First-principles data

r2SCAN+U run on LiCo₆O₇ (space group No. 1) finished: unit-cell volume = 161.1 Å³, number of atoms in the cell = 14, volume per atom = 11.51 Å³
DFT (r2SCAN) run on Sr₃Pt₇B₂ (space group No. 166) finished: cell volume V (hexagonal axes) = 627.1 Å³, number of atoms in the cell = 36, volume per atom = 17.42 Å³
MACE-MPA-0 (machine-learned potential) run on AgGaSTe (space group No. 24) finished: unit cell volume = 427.5 Å³, number of atoms in the cell = 16, volume per atom = 26.72 Å³
r2SCAN+rVV10 run on NaPH₂Se₂ (space group No. 12) finished: unit cell volume = 475.2 Å³, number of atoms in the cell = 24, volume per atom = 19.80 Å³
PET-OMat-S+D3(BJ) (machine-learned potential) run on rock-salt ZnS finished: unit cell volume (8 atoms) = 127.3 Å³
DFT-PBEsol run on Pt₄Pd₃Sb (space group No. 139) finished: cell volume V (16 atoms) = 246.6 Å³
DFT-PBEsol run on K₂TeOF₄ (space group No. 63) finished: unit cell volume (Z = 4) = 576.5 Å³, volume per atom = 18.02 Å³
PET-MAD-S 1.6 (machine-learned potential) run on BaSiGe (space group No. 109) finished: cell volume V (12 atoms) = 322.9 Å³
DFT-PBEsol run on Cd₂Cu₅S₇ (space group No. 160) finished: volume of the conventional unit cell (hexagonal axes, 42 atoms) = 790.2 Å³, volume per atom = 18.81 Å³
DFT-PBEsol run on CdTi₂O₅ (space group No. 63) finished: unit cell volume (32 atoms) = 463.0 Å³
DFT-PBEsol run on Cs₂HgSe (space group No. 225) finished: conventional cell volume (Z = 4) = 604.8 Å³
DFT-PBE run on α-KTe finished: volume of the conventional unit cell (12 atoms) = 527.4 Å³
DFT (r2SCAN) run on ScAl₂C₂ (space group No. 164) finished: unit cell volume = 58.15 Å³, number of formula units Z = 1
DFT-PBEsol run on CaMg₂Sb₂ (space group No. 164) finished: unit cell volume (Z = 1) = 139.3 Å³
PET-OMat-S (machine-learned potential) run on InAlSb₂ (space group No. 115) finished: volume of the unit cell = 132.8 Å³, number of formula units Z = 1
DFT (r2SCAN) run on MoPd₃ (space group No. 166) finished: unit cell volume (hexagonal axes) = 179.7 Å³, number of atoms in the cell = 12
WC run on TaMoCN (space group No. 164) finished: unit cell volume (8 atoms) = 84.67 Å³, volume per atom = 10.58 Å³
SevenNet-0 (machine-learned potential) run on Zn2SSe (space group P63mc) finished: conventional cell volume = 175.3 Å³, number of formula units Z = 2
DFT-PBEsol run on Hf₂NbC₃ (space group No. 164) finished: cell volume V = 70.69 Å³, number of formula units Z = 1, volume per atom = 11.78 Å³
r2SCAN+U run on VO₂ (space group No. 84) finished: cell volume (12 atoms) = 118.3 Å³
WC run on K₂MgSnTe₄ (space group No. 121) finished: unit cell volume = 525.6 Å³, number of formula units Z = 2
PET-OMat-S (machine-learned potential) run on Sb2Te3 (space group I41md) finished: volume of the conventional unit cell (Z = 4) = 766.4 Å³, volume per atom = 38.32 Å³
DFT (r2SCAN) run on TaWFe₄ (space group No. 216) finished: volume of the unit cell (24 atoms) = 315.4 Å³, volume per atom = 13.14 Å³
PBE+D3(BJ) run on BiSbSTe₂ (space group No. 8) finished: cell volume = 294.9 Å³, number of formula units Z = 2, volume per atom = 29.49 Å³
DFT (r2SCAN) run on LaInSb2 (space group P4/nmm) finished: unit cell volume = 240.1 Å³, number of atoms in the cell = 8
DFT-PBEsol run on TaNbAl6 (space group C2/m) finished: unit cell volume = 249.9 Å³, number of formula units Z = 2
r2SCAN+D4 run on PNH₃F (space group No. 14) finished: unit cell volume = 260.2 Å³, number of atoms in the cell = 24, volume per atom = 10.84 Å³
r2SCAN+U run on Ca₂FeOsO₆ (space group No. 14) finished: cell volume V (80 atoms) = 918.4 Å³
SevenNet-0 (machine-learned potential) run on NiSbTe (space group No. 198) finished: unit cell volume = 258.2 Å³, number of atoms in the cell = 12, volume per atom = 21.52 Å³
DFT-PBEsol run on PbCdSnS₃ (space group No. 156) finished: cell volume = 137.9 Å³, number of atoms in the cell = 6
GFN1-xTB (tight binding) run on InGaAl₆P₆As₂ (space group No. 8) finished: cell volume = 706.9 Å³, number of formula units Z = 2
MACE-MPA-0 (machine-learned potential) run on Li₂TaNbS₆ (space group No. 146) finished: unit cell volume (hexagonal axes) = 589.1 Å³, number of formula units Z = 3